1. MnFeCoSn in Pmmm, on the lattice of MnCoRuSn: r²SCAN (remark: doubtful) wavenumber of the lowest-lying optical phonon at the Brillouin zone centre (negative if imaginary) 38.91 cm^-1